First-principles data

r2SCAN+rVV10 gives amorphous Si$_{0.44}$Ca$_{0.4}$Al$_{0.16}$O$_{1.52}$ (remark: a learned potential made the glass; this method failed its lab check; its conductivities tend to be low) an AF thermal conductivity at 100 K of 0.465 W/(m K), an AF thermal conductivity at 150 K of 0.626 W/(m K), an AF thermal conductivity at 200 K of 0.728 W/(m K), an AF thermal conductivity at 250 K of 0.797 W/(m K), an AF thermal conductivity at 400 K of 0.911 W/(m K) and an AF thermal conductivity at 500 K of 0.950 W/(m K).